## monoclinic BeTlRbF4 (space group P21/m)
r2SCAN + spin-orbit coupling results
valence-band spin splitting: 0.00 meV
linear-in-k valence-band spin-splitting parameter: 0.00 eV Å
CB spin splitting: 0.00 meV
k-linear conduction-band spin-splitting coefficient: 0.00 eV Å

## rhombohedral Zn2BO3Cl (space group R-3c)
r2SCAN + spin-orbit coupling results
valence-band spin splitting: 0.00 meV
linear-in-k valence-band spin-splitting parameter: 0.00 eV Å
CB spin splitting: 0.00 meV
k-linear conduction-band spin-splitting coefficient: 0.00 eV Å

## monoclinic Na2In2B2P4O18H2 (space group P21/c)
r2SCAN + spin-orbit coupling results
valence-band spin splitting: 0.00 meV
linear-in-k valence-band spin-splitting parameter: 0.00 eV Å
CB spin splitting: 0.00 meV
k-linear conduction-band spin-splitting coefficient: 0.00 eV Å

## paralstonite barium calcium carbonate
r2SCAN + spin-orbit coupling results
valence-band spin splitting: 0.00 meV
CB spin splitting: 0.00 meV

## type-I clathrate elemental silicon (space group Pm-3n)
r2SCAN + spin-orbit coupling results
valence-band spin splitting: 0.00 meV
linear-in-k valence-band spin-splitting parameter: 0.00 eV Å
CB spin splitting: 0.00 meV
k-linear conduction-band spin-splitting coefficient: 0.00 eV Å

## rhombohedral CaBiTiP3O12 (space group R3c)
r2SCAN + spin-orbit coupling results
valence-band spin splitting: 7 meV
linear-in-k valence-band spin-splitting parameter: 0.13 eV Å
CB spin splitting: 0.00 meV

## rhombohedral AgYTeS (space group R-3m)
r2SCAN + spin-orbit coupling results
valence-band spin splitting: 0.00 meV
linear-in-k valence-band spin-splitting parameter: 0.00 eV Å
CB spin splitting: 0.00 meV
k-linear conduction-band spin-splitting coefficient: 0.00 eV Å

## tetragonal Tl2LiPSe4 (space group I-4)
r2SCAN + spin-orbit coupling results
valence-band spin splitting: 0.00 meV
CB spin splitting: 110 meV